DFT results

With DFT-r2SCAN, we obtain for Mn3Ca2O8 (#12) a unit cell volume of 297.7 Å³ and a number of formula units Z of 2.
With r²SCAN+rVV10, we obtain for MgSr2Se3 (#36) a unit cell volume (24 atoms) of 678.0 Å³ and a volume per atom of 28.25 Å³.